First-principles data

alpha-antimony(III,V) oxide
functional: r²SCAN
remark: signs depend on the cell's orientation
ionic part of the EO coefficient r51: -1.51 pm/V
ionic part of the EO coefficient r23: 1.25 pm/V
ionic part of the EO coefficient r33: 1.14 pm/V
ionic part of the EO coefficient r42: 0.36 pm/V
ionic part of the EO coefficient r13: 0.13 pm/V

Y4O4S3 (Amm2)
functional: r²SCAN
remark: signs depend on the cell's orientation
ionic part of the EO coefficient r13: 2.28 pm/V
ionic part of the EO coefficient r51: 0.33 pm/V
ionic part of the EO coefficient r33: 0.52 pm/V
ionic part of the EO coefficient r42: 0.08 pm/V
ionic part of the EO coefficient r23: -0.17 pm/V

Mg2HgSe3 (Cc)
functional: r2SCAN and r2SCAN+rVV10
remark: signs depend on the cell's orientation
ionic part of the EO coefficient r33: 4.52 pm/V
ionic part of the EO coefficient r21: 2.32 pm/V
ionic part of the EO coefficient r62: 1.53 pm/V
ionic part of the EO coefficient r23: -1.92 pm/V
ionic part of the EO coefficient r11: -1.08 pm/V
ionic part of the EO coefficient r51: -1.51 pm/V

orthorhombic MgHgSe2 (Pmn21, #31)
functional: r2SCAN and r2SCAN+rVV10
remark: signs depend on the cell's orientation
ionic part of the EO coefficient r33: -5.58 pm/V
ionic part of the EO coefficient r13: 2.58 pm/V
ionic part of the EO coefficient r51: 2.14 pm/V
ionic part of the EO coefficient r23: 1.00 pm/V
ionic part of the EO coefficient r42: 0.64 pm/V

rhombohedral CdAlSbTe (R3m, #160)
functional: r2SCAN and r2SCAN+rVV10
remark: signs depend on the cell's orientation
ionic part of the EO coefficient r33: 0.36 pm/V
ionic part of the EO coefficient r22: -0.14 pm/V
ionic part of the EO coefficient r51: 0.17 pm/V
ionic part of the EO coefficient r13: -0.15 pm/V

cubic InGa3N4 (P-43m, #215)
functional: r²SCAN
remark: signs depend on the cell's orientation
ionic part of the EO coefficient r41: 0.97 pm/V

ferroelectric LN (R3c, #161)
functional: r²SCAN
remark: signs depend on the cell's orientation
ionic part of the EO coefficient r33: 22.0 pm/V
ionic part of the EO coefficient r51: 15.7 pm/V
ionic part of the EO coefficient r13: 7.99 pm/V
ionic part of the EO coefficient r22: 5.07 pm/V

half-Heusler TiPdSn (F-43m, #216)
functional: r²SCAN
remark: signs depend on the cell's orientation
ionic part of the EO coefficient r41: -0.84 pm/V

Ca4SbAsO (I4mm)
functional: r²SCAN
remark: signs depend on the cell's orientation
ionic part of the EO coefficient r13: 1.36 pm/V
ionic part of the EO coefficient r51: 0.12 pm/V
ionic part of the EO coefficient r33: 0.08 pm/V

orthorhombic Ga2Se3 (Imm2)
functional: r2SCAN and r2SCAN+rVV10
remark: signs depend on the cell's orientation
ionic part of the EO coefficient r51: 1.37 pm/V
ionic part of the EO coefficient r13: 0.40 pm/V
ionic part of the EO coefficient r42: -0.03 pm/V
ionic part of the EO coefficient r23: 0.03 pm/V
ionic part of the EO coefficient r33: 0.02 pm/V